r2SCAN meta-GGA gives ScWO4 [Cmmm] a cell volume (12 atoms) of 139.0 Å³.
DFT (PBE) predicts that HfMg4O8Si [F-43m, No. 216] has a cell volume (Z = 4) of 610.8 Å³.